crystal & symmetry & method & root mean square electron velocity on the Fermi surface [×10⁶ m/s] & electron–phonon coupling-weighted log-average phonon energy ħω_log [meV] & λ-weighted rms phonon frequency √⟨ω²⟩ [meV] & λ⟨ω²⟩ [meV²] & λ-weighted median phonon energy [meV] & maximum phonon energy [meV] \\
\hline
DyIr₂Si₂ & I4/mmm, No. 139 & r2SCAN & 0.57 & 19 & 29 & 290 & 14 & 62 \\
Au2Bi & Fd-3m & PBEsol with spin–orbit coupling & 0.71 & 5.3 & 6.4 & 23 & 5.3 & 23 \\